formula & space group & method & result \\
\hline
Zn2SnS4 & I-42m & r²SCAN & electron Fröhlich coupling constant 0.635; electron polaron binding energy 23 meV; electron effective mass including polaronic renormalisation 0.31 mₑ; Fröhlich polaron coupling constant for holes 1.16; hole polaron stabilization energy 43 meV; effective longitudinal optical phonon frequency 37 meV \\
AuGaSe₂ & #84 & r2SCAN+rVV10 and r2SCAN & electron Fröhlich coupling constant 0.614; electron polaron binding energy 17 meV; electron effective mass including polaronic renormalisation 0.73 mₑ; Fröhlich polaron coupling constant for holes 0.593; hole polaron stabilization energy 16 meV; polaron-renormalized hole effective mass 0.70 mₑ \\